When Si3C in P-3m1 (+1% uniaxial strain along [11-20]) is calculated with GFN1-xTB (tight binding), the V/N is 16.4 Å³ per atom.